When Na2Ge3P3 in C2/m is calculated with DFT-r2SCAN, the occupation n_4s per Ge atom is 1.4, the band center ε_4s − E_VBM of occupied Ge states is -8.57 eV, the occupation n_4p per Ge atom is 2.6, the occupation n_3p per P atom is 3.8 and the band center ε_3p − E_VBM of occupied P states is -2.78 eV.